Computed values

* orthorhombic LaFeO3 (100)/rhombohedral BaTiO3 (11-20) heterojunction: r²SCAN+rVV10 with HSE06 band edges ΔEv (LaFeO3 relative to BaTiO3) 0.796 eV, ΔEc (LaFeO3 relative to BaTiO3) 0.787 eV